Computed values

At the r2SCAN level, RbInS2 [I-42d, no. 122] shows a unit cell volume of 488.2 Å³ and a number of formula units Z of 4.
According to r2SCAN+U, CaCo3Si4O12 [P1, no. 1] has a unit cell volume of 219.4 Å³, a number of atoms in the cell of 20 and a volume per atom of 10.97 Å³.
According to PBEsol, Co8Al [I4/mmm, no. 139] has a unit cell volume of 191.4 Å³, a number of formula units Z of 2 and a volume per atom of 10.63 Å³.
According to PBEsol, CsIF [I4/mmm, no. 139] has a unit cell volume of 397.4 Å³ and a number of atoms in the cell of 12.
According to r2SCAN, BaNi2N2 [I4/mcm, no. 140] has a unit cell volume of 327.2 Å³ and a number of atoms in the cell of 20.
According to PBE, titanium monosilicide [Cmmm, no. 65] has a unit cell volume (4 atoms) of 58.48 Å³.
At the PBE+U level, MnI2O6 [P21, no. 4] shows a unit cell volume (Z = 2) of 298.6 Å³ and a volume per atom of 16.59 Å³.
At the PW91 level, Sc2InAlN4 [P3m1, no. 156] shows a unit cell volume of 110.6 Å³ and a number of formula units Z of 1.
According to r2SCAN+SOC, Y2In3Al3 [Pmmm, no. 47] has a unit cell volume of 174.2 Å³ and a number of formula units Z of 1.
At the rev-vdW-DF2 level, AgCuSnBi [P3m1] shows a unit cell volume (Z = 1) of 93.74 Å³.
At the mBEEF level, TiAl4 [I4/m] shows a unit cell volume (10 atoms) of 158.4 Å³.
At the r2SCAN+rVV10 level, Ta2PtSe2S4 [C2/m, no. 12] shows a unit cell volume (18 atoms) of 366.5 Å³ and a volume per atom of 20.36 Å³.
At the r2SCAN-L level, BaCa [Fd-3m] shows a unit cell volume (16 atoms) of 810.4 Å³.
According to r2SCAN, SrMn2Ge [P63/mmc, no. 194] has a unit cell volume of 185.1 Å³ and a number of atoms in the cell of 8.
According to r2SCAN, bcc iron [Im-3m, no. 229] has a unit cell volume (2 atoms) of 23.49 Å³.
According to PET-OMat-S (machine-learned potential), CoNiB [Fmmm] has a unit cell volume (Z = 8) of 207.5 Å³ and a volume per atom of 8.646 Å³.
At the PBEsol level, ZnHgSeTe [P3m1, no. 156] shows a unit cell volume of 113.5 Å³ and a number of formula units Z of 1.
At the r2SCAN level, MnCoNiSi [F-43m, no. 216] shows a unit cell volume (16 atoms) of 182.6 Å³.
At the r2SCAN level, CaCu2F7 [C2/c, no. 15] shows a unit cell volume of 550.0 Å³ and a number of atoms in the cell of 40.
At the r2SCAN level, Zr3Ti2Mn3 [P63/mmc, no. 194] shows a unit cell volume of 289.9 Å³ and a number of formula units Z of 2.
At the r2SCAN+rVV10 level, defect chalcopyrite zinc indium selenide shows a unit cell volume (Z = 2) of 375.1 Å³.
According to r2SCAN, Ni2BeH2 [I4/mmm, no. 139] has a unit cell volume of 65.50 Å³ and a number of atoms in the cell of 10.
At the rev-vdW-DF2 level, CdNiGe2O4 [Cm, no. 8] shows a unit cell volume (16 atoms) of 197.9 Å³ and a volume per atom of 12.37 Å³.
At the r2SCAN+rVV10 level, CaCuZnP2 [P3m1] shows a unit cell volume of 89.55 Å³, a number of atoms in the cell of 5 and a volume per atom of 17.91 Å³.